Simulation summary

Within GAM, hexagonal MoNbPt6 (space group P-6m2) is found to have a unit cell volume (8 atoms) of 126.3 Å³ and a volume per atom of 15.79 Å³.
rhombohedral Cs3F6Mo (space group R-3m) was studied in PBE, where its volume of the conventional unit cell (hexagonal axes) equals 1196 Å³ and its number of formula units Z equals 3.